Simulation summary

YCd₂AsSe₂ (space group P-3m1) by r2SCAN+rVV10 → incompressibility 59 GPa
CaNi4Sn2 (space group I4/mcm) by DFT-r2SCAN → incompressibility 121 GPa
Cs₂PtC₁₈H₁₈Cl₆ (space group P-3m1) by r2SCAN+rVV10 → incompressibility 44 GPa
Fe₂Pt₃Co₇ (space group C2/m) by EAM (force field) → incompressibility 186 GPa
Ni₂Cu₃ (space group R-3m) by DFT-r2SCAN → incompressibility 182 GPa
α-molybdic anhydride (space group Pnma) by r2SCAN+rVV10 → incompressibility 61 GPa
C₁₇H₁₆OS (space group P-1) by r2SCAN+rVV10 → incompressibility 12 GPa
SrAuCrTe₃ (space group P2₁/m) by r2SCAN+rVV10 → incompressibility 43 GPa
Ba₃YHf₂O₉ (space group P-3m1) by DFT-PBEsol → incompressibility 139 GPa
NiCr₂S₄ (space group C2/m) by DFT-r2SCAN → incompressibility 81 GPa
SrCaHgSn (space group P4/nmm) by DFT-r2SCAN → incompressibility 37 GPa
NaBiSe2 (space group R-3m) by r2SCAN+rVV10 → incompressibility 41 GPa
BaSr₈Ca₁₈O₂₇ (space group R-3m) by DFT-r2SCAN → incompressibility 106 GPa
Zr3IrPdIn3 (space group P-6) by SevenNet-l3i5 (machine-learned potential) → incompressibility 113 GPa
YSc₂InN₄ (space group Pmm2) by DFT-PBEsol → incompressibility 189 GPa
Lu₅Si₃ (space group P6₃/mcm) by DFT-r2SCAN → incompressibility 85 GPa
NiMn₃O₈ (space group R-3m) by r2SCAN+U+rVV10 → incompressibility 80 GPa
TaNb3C4 (space group R-3m) by DFT-r2SCAN → incompressibility 318 GPa
GaGeSb (space group P-3m1) by SevenNet-l3i5 (machine-learned potential) → incompressibility 41 GPa
Y₂Au₃Ge (space group Pmm2) by DFT-r2SCAN → incompressibility 102 GPa
Mo3S2Se4 (space group Cm) by PET-OMat-S+D3(BJ) (machine-learned potential) → incompressibility 55 GPa
La2Cu4Al5 (space group Fmmm) by DFT-r2SCAN → incompressibility 81 GPa
ZrSc₃In₂Al₂ (space group I4mm) by DFT-HSE06 → incompressibility 83 GPa
Nb₈Sn₃C₆ (space group P-6m2) by r2SCAN+rVV10 → incompressibility 192 GPa